DFT results

Formula & Space group & Theory & Result & measured \\
\hline
B1 AgCl & - & GFN1-xTB (tight binding) & calculated band gap 1.88 eV & band gap = 3.25 eV (0 K, indirect) \\
Ba2MgAu2 & Ibam & DFT-r2SCAN & PDOS(E$_{F}$) of barium 5d orbitals per eV per atom of Ba 0.72; PDOS(E$_{F}$) of gold 5d orbitals per eV per atom of Au 0.027 & - \\
Mg6(NO3)(OH)7F4 & P21 & r²SCAN+rVV10 & mass density 2.48 g/cc; energy relative to competing phases 42 meV per atom; E$_{coh}$ 4.44 eV per atom & - \\
ErZnAsO & P4/nmm & DFT-r2SCAN & 5d-projected electron count per Er site in the occupied bands 1.4; normalized first moment of the occupied Er 5d projected density of states about the VBM -4.78 eV; 3d-projected electron count per Zn site in the occupied bands 10; normalized first moment of the occupied Zn 3d projected density of states about the VBM -7.61 eV; 4s-projected electron count per As site in the occupied bands 1.7; normalized first moment of the occupied As 4s projected density of states about the VBM -10.93 eV & - \\